Computed values

[r2SCAN+rVV10] C9H12INO3 [P21]: dE_g/dP = -197 meV/GPa, computed hydrostatic deformation potential of the gap (dE_g/dlnV) = 2.98 eV, computed dE_g^dir/d ln V = 2.87 eV, modulus of hydrostatic compression = 15.1 GPa
[r2SCAN+SOC] Cs2S2 [Immm], p-type carriers: Seebeck coefficient (1e+18 cm⁻³ doping, 900 K) = 719 μV/K, Seebeck coefficient (1e+19 cm⁻³ doping, 900 K) = 521 μV/K, Seebeck coefficient (1e+20 cm⁻³ doping, 900 K) = 325 μV/K, Seebeck coefficient (1e+21 cm⁻³ doping, 900 K) = 149 μV/K